DFT results

| crystal | symmetry | case | theory | calculated band gap E_g [eV] |
|---|---|---|---|---|
| BaGd2CuO5 | Pnma | - | B3LYP | 3.5 |
| Sr5MgS6 | C2/m | +2.4% uniaxial strain along [010], other dimensions held | LDA | 2.3 |
| Cd₄ZnS₄Te | Imm2 | - | r²SCAN | 0.9 |
| KTi₂Br₆ | C2/m | - | HSE06 | 0.8 |